Calculated properties

| Compound | Symmetry | Functional | Cell volume per atom [Å3/atom] |
|---|---|---|---|
| Bi1 Ho1 O3 | R3c, #161 | r²SCAN | 15.7 |